Simulation summary

GFN1-xTB (tight binding) gives 1T-niobium disulfide (P-3m1, no. 164) a cell volume (Z = 1) of 45.95 Å³ and a volume per atom of 15.32 Å³.
r2SCAN meta-GGA predicts that CsScSn (P6_3/mmc, no. 194) has a conventional cell volume (Z = 2) of 270.4 Å³.
HSE06 hybrid DFT gives HfTi3Ni4Ga2Bi2 (C2, no. 5) a conventional cell volume of 406.4 Å³, a number of formula units Z of 2 and a volume per atom of 16.93 Å³.
r2SCAN meta-GGA gives Th2Au (I4/mcm) a unit cell volume (12 atoms) of 335.7 Å³ and a volume per atom of 27.97 Å³.